Computed values

r2SCAN+rVV10 gives Sb2Te (Cmcm) an energy above hull of 84 meV/atom, a cohesive energy of 2.69 eV/atom, a states at Fermi level of 0.48 per eV per atom, an unenhanced Sommerfeld coefficient of 3.39 mJ/(mol K²), a density of 6.79 g/cm³ and a formation energy with spin-orbit coupling of 0.015 eV/atom.